Calculated properties

| crystal | symmetry | case | theory | remark | result |
|---|---|---|---|---|---|
| IrCoV2Si2 | P-4m2 | - | SevenNet-0 (machine-learned potential) | without LO-TO splitting | highest Γ-point phonon frequency 354 cm⁻¹ |
| FeAsO4 | P-1 | neutral O vacancy (site 2 of 4), 36-atom cell | PBEsol+DMFT | - | largest paramagnetic-state d-shell local moment at long times 4.726 μB; largest instantaneous d-shell moment m_inst 4.752 μB |